First-principles data

Within r2SCAN, Ca$_6$Pd$_5$ (space group #71) is found to have a volume of the conventional unit cell of 518.5 Å³ and a number of formula units Z of 2.
Cd3PbS4 (space group Pm-3m) was studied in PET-OMAD-S (machine-learned potential), where its unit-cell volume (Z = 1) equals 169.2 Å³.
Sr$_2$ZnNBi (space group #11) was studied in r2SCAN, where its volume of the conventional unit cell equals 258.9 Å³ and its number of formula units Z equals 2.
VTcCl6 (space group P-31c) was studied in r2SCAN+U+rVV10, where its unit cell volume (Z = 2) equals 363.0 Å³.
wurtzite cadmium(II) oxide (space group #186) was studied in PET-OMAD-S (machine-learned potential), where its unit-cell volume (4 atoms) equals 64.72 Å³.
Sr$_2$InMoO$_5$N (space group #36) was studied in r2SCAN, where its volume of the unit cell (40 atoms) equals 664.8 Å³.
Sc2PtSn (space group P21/m) was studied in r2SCAN, where its unit cell volume (Z = 2) equals 166.4 Å³.
Within r2SCAN, AgSbS$_2$ (silver antimony disulfide) (space group #91) is found to have a volume of the conventional unit cell (16 atoms) of 357.9 Å³ and a volume per atom of 22.37 Å³.
TiSn$_2$PtSe$_8$ (space group #12) was studied in PBEsol, where its volume of the conventional unit cell (24 atoms) equals 586.3 Å³ and its volume per atom equals 24.43 Å³.
TaAl$_2$ (space group #191) was studied in EAM (force field) (remark: doubtful: it relaxed to a cell whose proportions differ from the given one's by over 8%), where its unit cell volume equals 54.27 Å³ and its number of formula units Z equals 1.
KCuF$_6$ (space group #148) was studied in B1WC, where its cell volume (hexagonal axes) equals 338.8 Å³, its number of atoms in the cell equals 24 and its volume per atom equals 14.12 Å³.
RbNaAg2Se2Te4 (space group C2) was studied in HSE06, where its unit-cell volume equals 660.1 Å³, its number of formula units Z equals 2 and its volume per atom equals 33.01 Å³.